First-principles data

crystal & symmetry & case & functional & remark & result \\
\hline
RbV(SO₄)₂ & #148 & 600 K & r2SCAN+U & - & median speed (heat carriers along the worst direction) 1.8 km/s; median lifetime (heat carriers along the worst direction) 2.1 ps \\
Im-3m Ta(100) on R-3c MgCO3(10-14) & - & - & r2SCAN+rVV10 & - & shortest distance across 2.23 Å; interface dipole 1.00 eV \\
Co₆₁Cr₂₆Zr₁₃ glass & - & - & r²SCAN & a learned potential made the glass & density 7.852 g/cm³; formation energy 0.164 eV/atom \\
Ti₂TaTe₆ & #12 & - & r2SCAN+rVV10 & - & formation energy -0.69 eV/atom \\